Task: estimate the r2SCAN+rVV10 result for ScBiSe3 (R3m) (at 600 K).
Answer: frequency below which heat is carried (50%) 34 cm-1 and frequency below which heat is carried (90%) 92 cm-1